Cu6MoO8 (Pm-3) by r2SCAN+U → computed least direct gap 0.69 eV
vendidaite (Al2(SO4)(OH)3Cl·6H2O) by HSE06 → computed least direct gap 7.35 eV, computed band gap with spin-orbit coupling 7.35 eV
praseodymium chromate(V) (I41/amd) by r2SCAN+U (remark: 4f levels left out) → computed least direct gap 0.47 eV
Y2GeI2 (R-3m) by HSE06 → computed least direct gap 1.04 eV
C8H10N4O4S (P-1) by HSE06 → computed least direct gap 2.56 eV, computed band gap with spin-orbit coupling 2.43 eV
FeTh2S5 (C2/c) by HSE06 → computed least direct gap 2.59 eV, computed band gap with spin-orbit coupling 2.53 eV
Mn6GePo4 (P4/n) by HSE06 → computed least direct gap 0.81 eV
Ra2YbBiO6 (Fm-3m) by HSE06 → computed least direct gap 3.16 eV